First-principles data

When AlZn11Zr (space group #12) is calculated with r²SCAN, the convex hull distance ΔE_hull is 20 meV per atom, the cohesive energy E_c is 2.09 eV atom⁻¹, the density of states at the Fermi level is 0.24 per eV per atom, the Sommerfeld constant without mass enhancement is 7.3 mJ/(mol K²) and the density ρ is 7.26 g/cm3.

We ran r²SCAN on InPt2IrBa8 (space group #10) and found that its convex hull distance ΔE_hull is 68 meV per atom, its cohesive energy E_c is 3.57 eV atom⁻¹, its density of states at the Fermi level is 0.58 per eV per atom, its Sommerfeld constant without mass enhancement is 16.4 mJ/(mol K²), its density ρ is 5.36 g/cm3 and its spin-orbit-corrected formation energy per atom is -0.434 eV atom⁻¹.

We ran r²SCAN on Au4La3Ge2 (space group #12) and found that its convex hull distance ΔE_hull is 7 meV per atom, its cohesive energy E_c is 4.63 eV atom⁻¹, its density of states at the Fermi level is 0.24 per eV per atom, its Sommerfeld constant without mass enhancement is 5.04 mJ/(mol K²), its density ρ is 10.34 g/cm3 and its spin-orbit-corrected formation energy per atom is -0.958 eV atom⁻¹.

We ran r²SCAN on Co3ErSi2 (space group #74) and found that its convex hull distance ΔE_hull is 15 meV per atom, its density of states at the Fermi level is 0.28 per eV per atom, its Sommerfeld constant without mass enhancement is 3.90 mJ/(mol K²) and its density ρ is 8.46 g/cm3.